First-principles data

LiCa2Ge3 (Pnnm)
functional: DFT (r2SCAN)
lithium electric field gradient (Vzz): 0.01 ×10²¹ V/m²

CaScAs (P4/nmm)
functional: DFT (r2SCAN)
calcium electric field gradient (Vzz): -2.27 ×10²¹ V/m²
quadrupole asymmetry parameter for calcium: 0.27
size of the Ca NMR quadrupolar coupling CQ: 2.24 MHz
position of the highest-frequency peak in the calcium NQR spectrum: 0.477 MHz
scandium electric field gradient (Vzz): 1.38 ×10²¹ V/m²
quadrupole asymmetry parameter for scandium: 0.19

AgMgSn2Te4 (P2/m)
functional: r2SCAN+rVV10
silver electric field gradient (Vzz): 0.64 ×10²¹ V/m²
quadrupole asymmetry parameter for silver: 0.43
magnesium electric field gradient (Vzz): 0.08 ×10²¹ V/m²
quadrupole asymmetry parameter for magnesium: 0.70
size of the Mg NMR quadrupolar coupling CQ: 0.394 MHz
position of the highest-frequency peak in the magnesium NQR spectrum: 0.110 MHz

Sc3ZrRu (C2/m)
functional: DFT (r2SCAN)
zirconium electric field gradient (Vzz): 8.44 ×10²¹ V/m²
quadrupole asymmetry parameter for zirconium: 0.55
size of the Zr NMR quadrupolar coupling CQ: 35.9 MHz
position of the highest-frequency peak in the zirconium NQR spectrum: 10.2 MHz
ruthenium electric field gradient (Vzz): 5.36 ×10²¹ V/m²
quadrupole asymmetry parameter for ruthenium: 0.46

CsAgTc2O8 (C2/m)
functional: DFT (r2SCAN)
cesium electric field gradient (Vzz): -7.66 ×10²¹ V/m²
quadrupole asymmetry parameter for cesium: 0.66
size of the Cs NMR quadrupolar coupling CQ: 0.636 MHz
position of the highest-frequency peak in the cesium NQR spectrum: 0.130 MHz
silver electric field gradient (Vzz): 6.72 ×10²¹ V/m²
quadrupole asymmetry parameter for silver: 0.95

MgZn2-type Li2Ca
functional: DFT (r2SCAN)
calcium electric field gradient (Vzz): 0.08 ×10²¹ V/m²
quadrupole asymmetry parameter for calcium: 0.00
size of the Ca NMR quadrupolar coupling CQ: 0.076 MHz
position of the highest-frequency peak in the calcium NQR spectrum: 0.016 MHz

C8H12Br2O (P-1)
functional: r2SCAN+rVV10
oxygen electric field gradient (Vzz): -18.0 ×10²¹ V/m²
quadrupole asymmetry parameter for oxygen: 0.97
size of the O NMR quadrupolar coupling CQ: 11.1 MHz
position of the highest-frequency peak in the oxygen NQR spectrum: 2.96 MHz

CsTlGeTe3 (P-1)
functional: r2SCAN+rVV10
germanium electric field gradient (Vzz): 4.81 ×10²¹ V/m²
quadrupole asymmetry parameter for germanium: 0.82
size of the Ge NMR quadrupolar coupling CQ: 22.8 MHz
position of the highest-frequency peak in the germanium NQR spectrum: 3.58 MHz

Na2SnF4 (C2/c)
functional: DFT (r2SCAN)
sodium electric field gradient (Vzz): 1.04 ×10²¹ V/m²
quadrupole asymmetry parameter for sodium: 0.58
size of the Na NMR quadrupolar coupling CQ: 2.60 MHz
position of the highest-frequency peak in the sodium NQR spectrum: 1.37 MHz
tin electric field gradient (Vzz): -26.2 ×10²¹ V/m²
quadrupole asymmetry parameter for tin: 0.32

ordered AgAlTe1.5Se0.5 (C2)
functional: r2SCAN+rVV10
selenium electric field gradient (Vzz): -11.7 ×10²¹ V/m²
quadrupole asymmetry parameter for selenium: 0.78

TlCoGaF6 (C2)
functional: r2SCAN+U
gallium electric field gradient (Vzz): 0.63 ×10²¹ V/m²
quadrupole asymmetry parameter for gallium: 0.70
size of the Ga NMR quadrupolar coupling CQ: 2.62 MHz
position of the highest-frequency peak in the gallium NQR spectrum: 1.41 MHz

NaMgFe(SO4)3 (R-3)
functional: r2SCAN+U
magnesium electric field gradient (Vzz): -0.045 ×10²¹ V/m²
quadrupole asymmetry parameter for magnesium: 0.00
size of the Mg NMR quadrupolar coupling CQ: 0.216 MHz
position of the highest-frequency peak in the magnesium NQR spectrum: 0.065 MHz
iron electric field gradient (Vzz): 0.71 ×10²¹ V/m²
quadrupole asymmetry parameter for iron: 0.00

YbMg2RuH8 (P-3m1)
functional: DFT (r2SCAN)
magnesium electric field gradient (Vzz): -0.46 ×10²¹ V/m²
quadrupole asymmetry parameter for magnesium: 0.00
size of the Mg NMR quadrupolar coupling CQ: 2.20 MHz
position of the highest-frequency peak in the magnesium NQR spectrum: 0.660 MHz
ruthenium electric field gradient (Vzz): 0.93 ×10²¹ V/m²
quadrupole asymmetry parameter for ruthenium: 0.00

Ca2YCu9 (P63/mmc)
functional: DFT (r2SCAN)
calcium electric field gradient (Vzz): -0.75 ×10²¹ V/m²
quadrupole asymmetry parameter for calcium: 0.00
size of the Ca NMR quadrupolar coupling CQ: 0.739 MHz
position of the highest-frequency peak in the calcium NQR spectrum: 0.158 MHz
yttrium electric field gradient (Vzz): 6.70 ×10²¹ V/m²
quadrupole asymmetry parameter for yttrium: 0.00

Pt5SnP (P4/mmm)
functional: DFT (r2SCAN)
tin electric field gradient (Vzz): 5.19 ×10²¹ V/m²
quadrupole asymmetry parameter for tin: 0.00
phosphorus electric field gradient (Vzz): 0.90 ×10²¹ V/m²
quadrupole asymmetry parameter for phosphorus: 0.00

SrIrPdGaSn (P4/nmm)
functional: DFT (r2SCAN)
strontium electric field gradient (Vzz): -0.41 ×10²¹ V/m²
quadrupole asymmetry parameter for strontium: 0.00
size of the Sr NMR quadrupolar coupling CQ: 3.05 MHz
position of the highest-frequency peak in the strontium NQR spectrum: 0.508 MHz
palladium electric field gradient (Vzz): 4.43 ×10²¹ V/m²
quadrupole asymmetry parameter for palladium: 0.00